triclinic Y6Ge2Se3S [P-1, triclinic], neutral selenium vacancy (site 2 of 2), 36-atom cell
functional: HSE
density of electronic states g(E) within roughly 0.4 eV on either side of the Fermi level: 0.266 states/eV per atom